Sr2PbI6 (space group R-3m) by r²SCAN+rVV10 -> volume of the conventional unit cell (hexagonal axes) 1197 Å³, number of atoms in the cell 27, volume per atom 44.33 Å³
LiSiBO$_{4}$ (space group C222$_{1}$) by DFT-r2SCAN -> volume of the conventional unit cell 264.9 Å³, number of formula units Z 4
beta-In2Se3 (space group R-3m) by PBE+D3(BJ) -> volume of the conventional unit cell (hexagonal axes, Z = 3) 374.3 Å³, volume per atom 24.95 Å³
KCrV$_{2}$O$_{7}$ (space group P2/c) by DFT-HSE06 -> volume of the conventional unit cell (Z = 2) 267.1 Å³